Simulation summary

ZnO (000$\bar{1}$)/PtBi interface by r²SCAN with HSE06 band edges (remark: this method failed its lab check) -> E$_{c}$ − E$_{F}$ at the interface 0.81 eV, E$_{F}$ − E$_{v}$ at the interface 1.69 eV
tetragonal HfSc$_{4}$N$_{5}$ (I4/m, no. 87) by DFT-PBEsol -> modulus of rigidity (G) 178 GPa, Young's modulus of elasticity 423 GPa
Zn4SeS3 (P-43m) by DFT-r2SCAN -> hole Fröhlich coupling constant 0.99, Fröhlich α for electrons 0.50
rhombohedral Pt$_{6}$Ba$_{2}$GeAs (R$\bar{3}$m, no. 166) by DFT-r2SCAN -> product of resistivity and electron mean free path along the least favourable axis 48.1 ×10⁻¹⁶ Ω m²
tetragonal RhLi$_{4}$H$_{4}$ (I4/m, no. 87) by DFT-r2SCAN -> reflectance at 450 nm 19 %, reflectance at 550 nm 26 %, reflectance at 633 nm 28 %, reflectance at 650 nm 28 %
monoclinic Co$_{3}$Ni$_{5}$Li$_{4}$O$_{16}$ (Cm, no. 8) by r²SCAN+U -> theoretical smallest direct band-gap energy E$_{g}$,dir 0.93 eV
trigonal NiCaNa (P$\bar{3}$m1, no. 164) by DFT-r2SCAN -> bare intraband plasma frequency ħω_p 4.23 eV, lowest principal unscreened plasma frequency 3.52 eV, lowest bulk plasmon energy 6.44 eV, plasmonic quality factor −ε$_{1}$/ε$_{2}$ at 633 nm 0.66, solar absorptivity of the opaque material 37 %, visible light transmittance of a 10 nm film 53 %
monoclinic TaZr$_{2}$Hf$_{3}$N$_{6}$ (C2/m, no. 12) by DFT-r2SCAN -> cell volume per atom 11.6 Å³/atom
tetragonal Ag$_{7}$Co (I4/mmm, no. 139) by DFT-r2SCAN -> net magnetization 0.00 μ_B/atom
rhombohedral CdSb$_{2}$PbO$_{6}$ (R3, no. 146) by SevenNet-l3i5 (machine-learned potential) -> lowest q = 0 optical phonon frequency ν$_{opt}$ (minus sign if imaginary) 59.31 cm^-1
(031) monoclinic Sn$_{5}$CrZn$_{5}$N$_{12}$ surface (Pc, no. 7), no spin by DFT-r2SCAN (remark: may be polar) -> surface formation energy 1.37 J m-2
tetragonal PtIr$_{9}$W$_{2}$ (P4/mmm, no. 123) by DFT-r2SCAN -> number of electrons in occupied 5d states per W atom 4.8, occupied W 5d band center relative to the Fermi level -4.06 eV, number of electrons in occupied 5d states per Ir atom 7.8, occupied Ir 5d band center relative to the Fermi level -3.82 eV, number of electrons in occupied 5d states per Pt atom 8.9, occupied Pt 5d band center relative to the Fermi level -3.79 eV
Y3Co2 (Pnnm), (100) surface, ending in Y over Co by DFT-r2SCAN -> out-of-plane displacement of outer yttrium atoms (positive away from the slab centre) -0.33 angstrom
amorphous SiO$_{2}$, Re$_\text{Si}$ by DFT-HSE06 (remark: this method failed its lab check; a learned potential made the glass; HSE06 spreads holes too much in silica) -> SD of the (+2/+1) level above E$_{V}$ over sites 0.11 eV, SD of the (+1/0) level above E$_{V}$ over sites 0.19 eV, SD of the (0/-1) level above E$_{V}$ over sites 0.27 eV
monoclinic WV$_{2}$Br$_{12}$ (C2/m, no. 12) by r²SCAN+U+rVV10 -> bulk modulus B 17 GPa
SrThAs2 (I41/amd), temperature: 300, grain: 50 by Boltzmann equation in PET-MAD, on a structure that the potential relaxed and DFT didn't -> mean phonon thermal conductivity κ$_{ph}$ at room temperature and 50 nm grain size from the Boltzmann transport equation with a machine-learned interatomic potential 3.66 W/(m·K)
(011) orthorhombic Zr$_{3}$P surface (Pnma, no. 62) by DFT-r2SCAN -> work function φ 3.20 eV
cubic In$_{5}$Y$_{3}$O$_{12}$ (Ia$\bar{3}$d, no. 230) by G0W0 with spin-orbit coupling -> theoretical energy band gap 3.90 eV
LiCuTe (F-43m) by r²SCAN+rVV10 -> formation enthalpy -0.54 eV/atom
rhombohedral NiGeF$_{6}$ (R$\bar{3}$, no. 148) by r²SCAN+U shifted to the HSE06 gap -> long-wavelength refractive index 1.49, clamped-ion dielectric permittivity ε(∞) 2.22, real refractive index (589 nm) 1.50, long-wavelength birefringence 0.002, Δn at 589 nm 0.002, Abbe number (ν$_{d}$) 82
rhombohedral W$_{2}$Ba$_{3}$O$_{9}$ (R$\bar{3}$c, no. 167), V$_\text{O}$, site 18e at 0.85 0 0.25, in the growth that favours it most by r²SCAN with HSE06 band edges (remark: further charges may be stable) -> energy of formation for net charge +2 with the electron chemical potential at the VBM -4.93 eV, energy of formation for net charge +1 with the electron chemical potential at the VBM -2.07 eV, energy of formation for net charge 0 with the electron chemical potential at the VBM 0.90 eV
monoclinic Li$_{2}$PtO$_{3}$ (lithium platinate) (C2/m, no. 12) by DFT-r2SCAN -> vibrational Helmholtz energy A$_{vib}$ at 50 K 68 meV per atom, vibrational Helmholtz energy A$_{vib}$ at 100 K 67 meV per atom, vibrational Helmholtz energy A$_{vib}$ at 200 K 60 meV per atom, vibrational Helmholtz energy A$_{vib}$ at 298 K 45 meV per atom, vibrational Helmholtz energy A$_{vib}$ at 600 K -34 meV per atom, vibrational Helmholtz energy A$_{vib}$ at 1000 K -196 meV per atom
zinc blende copper(I) bromide by revPBE -> frequency of the highest optical mode at Γ with LO–TO splitting 134 cm^-1, LO phonon frequency at Γ 134 cm^-1; vs measured: zone-centre LO phonon = 161 cm⁻¹ (zincblende)
Zr3TlC2S2 (R-3m) by DFT-r2SCAN -> ρ$_{calc}$ 6.71 g/cm^3, E$_{hull}$ (compound itself excluded from the hull) 70 meV per atom, crystal binding energy relative to isolated atoms 6.23 eV/atom, density of states at the Fermi level 0.20 per eV per atom